Simulation summary

r2SCAN+rVV10 run on SSr4Te3 (P2/c, monoclinic) finished: electron effective mass at 3° from [101] = 0.36 m₀, electron effective mass along [010] = 0.38 m₀, electron effective mass at 3° from [10−1] = 0.40 m₀
SCAN run on HgSe2Zn (Pmc2_1, orthorhombic) finished: hole eff. mass (directional harmonic avg.) = 0.105 m₀